First-principles data

MnPdTe$_2$ (No. 160) by r2SCAN+rVV10 → elastic constant (C11) 62.2 GPa, elastic constant (C12) 38.7 GPa, elastic constant (C13) 18.5 GPa, elastic constant (C33) 45.4 GPa, elastic constant (C44) 12.2 GPa, elastic constant (C14) -2.5 GPa
KFeTiS3 (Cmcm) by r²SCAN → energy above hull 3 meV/atom, cohesive energy 4.49 eV/atom, density 3.23 g/cm³
CaNi(AsO$_4$)(OH) (No. 19), 600 K by r2SCAN+U → lattice thermal conductivity (a) 2.1 W/(m K), lattice thermal conductivity (b) 1.9 W/(m K), lattice thermal conductivity (c) 2.4 W/(m K)
LaYCo (No. 71), under an applied pressure of 2 GPa by GGA-PBEsol → lowest optical phonon at the zone centre (negative if imaginary) 59.47 cm⁻¹
LAO (No. 140) by r²SCAN → net moment 0.00 μB/atom
Hf3Fe8Si (R3m) by r2SCAN+SOC → spin magnetisation 1.11 T
Ba$_2$Rh$_2$Si$_3$Ge$_3$ (No. 5) by r²SCAN → lowest optical phonon at the zone centre (negative if imaginary) 80.66 cm⁻¹
rhenium(III) iodide (No. 11), iodine vacancy, 4f position, fractional coordinates 0.15, 0.59, 0.98 by r2SCAN+rVV10 with HSE06 band edges (remark: further charges may be stable) → zero phonon line (hole capture at charge 0) 0.71 eV, relaxation energy (hole capture at charge 0) 0.21 eV, mean phonon energy (hole capture at charge 0) 14 meV, emission peak if radiative (hole capture at charge 0) 0.50 eV
MgZr3Co4 (R-3m) by r²SCAN → field gradient Vzz (Mg) 0.27 ×10²¹ V/m², field gradient's asymmetry (Mg) 0.00, quadrupole coupling size (Mg) 1.29 MHz, highest NQR line (Mg) 0.388 MHz
Nb2PdGa3 (P63/mmc) by r²SCAN → quadrupole coupling size (Pd) 72.1 MHz, highest NQR line (Pd) 21.6 MHz, field gradient Vzz (Ga) -5.21 ×10²¹ V/m², field gradient's asymmetry (Ga) 0.84, quadrupole coupling size (Ga) 21.5 MHz, highest NQR line (Ga) 12.0 MHz
hafnia (No. 29), scandium incorporated on the hafnium sublattice by HSE06 (remark: shallow levels aren't counted) → lowest stable charge -1 e
GaAl$_3$BAs$_5$ (No. 160) by HSE06 → calculated smallest direct gap 0.983 eV
In3SbTe2 (Immm) by PET-OMAD-S (machine-learned potential) → lowest optical phonon at the zone centre (negative if imaginary) 38.99 cm⁻¹
Ti$_5$AlSb$_3$ (No. 193) by r²SCAN → unscreened plasma energy of free electrons 2.08 eV, least unscreened plasma energy over polarisations 2.01 eV, lowest plasmon 17.66 eV, plasmonic quality −ε1/ε2 at 633 nm 0.04, sunlight absorbed by an opaque piece 45 %, daylight through a 10 nm film 29 %
TiTaCo$_2$ (No. 225) by r²SCAN → reflectance (450 nm) 49 %, reflectance (550 nm) 47 %, reflectance (633 nm) 47 %, reflectance (650 nm) 47 %
mercury(II) iodide (No. 164), (10-10) surface plane by r2SCAN+rVV10 (remark: perhaps lowered by a distortion) → surface energy 0.20 J/m2
non-crystalline Si–Ca–O (30.3 at.% Si, 4.5 at.% Ca and 65.2 at.% O) by r2SCAN+rVV10 (remark: a learned potential made the glass; this method failed its lab check; its conductivities tend to be low) → Allen-Feldman thermal conductivity at 300 K 0.894 W/(m K), thermal diffusivity at 300 K 0.523 mm²/s
PbO2 (Pnma), (100) surface, 12.2 Å film by r²SCAN (remark: doubtful: the gap is so narrow that the bands may be crossed or inverted) → calculated smallest direct gap 0.379 eV
MnV3O8 (Cm) by r2SCAN+U → elastic constant (C11) 243 GPa, elastic constant (C12) 101 GPa, elastic constant (C13) 99.1 GPa, elastic constant (C22) 326 GPa, elastic constant (C23) 73.2 GPa, elastic constant (C33) 211 GPa
vanadium(III) oxide (No. 15) by r2SCAN+U → density 4.91 g/cm³; vs experimental value: V2O3 (corundum, R-3c): density = 4.87 g/cm³ (given as specific gravity)
InAl$_3$P$_4$ (No. 69), in the InAl$_3$As$_4$ lattice by GGA-PBEsol → density of states within about 0.2 eV of the Fermi level 0.494 states/eV per atom
Hf$_6$Ni$_5$Sb$_8$ (No. 82) by r²SCAN → shear modulus 67 GPa, Young's modulus 170 GPa
CLYB (No. 166) by r2SCAN+rVV10 → energy of formation -2.09 eV/atom
Cu$_2$ZnGeTeS$_3$ (No. 8), (20-1) surface plane, top layer Cu$_2$TeS, then Zn, from the bulk band edges by r²SCAN → surface ionization energy 5.19 eV
BaSr$_2$F$_6$ (No. 139), samarium incorporated on the strontium sublattice by r2SCAN with HSE06 band edges (remark: 4f levels left out) → transition level above valence band (+1/0) 7.81 eV, transition level below conduction band (+1/0) 0.85 eV
K4CuSi2O7 (P-1) by r2SCAN+U → energy above hull 10 meV/atom, density 2.76 g/cm³
In5As3S3 (Pmm2), at 300 K by r2SCAN+rVV10 → cubic forces at classical thermal displacements percent of harmonic 19, four phonon percent of heat carrying phonons scattering 31, tunnelling percent of conductivity 2
alpha-silicon nitride by HSE06 → lattice constant a 7.742 Å, lattice constant c 5.610 Å, density 3.200 g/cm³, mean distance to the nearest neighbour 1.724 Å, shortest distance from Si to its first shell of neighbours 1.718 Å, longest distance from Si to its first shell of neighbours 1.746 Å; vs experimental value: a = 7.753, c = 5.618 Å (α, X-ray diffraction), density = 3.2 g/cm³ (α, ceramic, hot pressed)
4H-silicon carbide, phosphorus incorporated on the silicon sublattice neighboring an interstitial hydrogen atom by r²SCAN → transition level above valence band (+2/0) 0.93 eV
LaSb3 (C2/m) by r2SCAN+rVV10 → mean Bader charge (La) 1.51 e, mean Bader charge (Sb) -0.50 e
SrLa$_2$S$_2$F$_4$ (No. 139), yttrium incorporated on the strontium sublattice by r2SCAN with HSE06 band edges (remark: further charges may be stable) → transition level above valence band (+1/0) 2.70 eV, transition level below conduction band (+1/0) 0.04 eV
Tl$_3$BiTe$_4$ (No. 139) by r²SCAN → energy of formation -0.25 eV/atom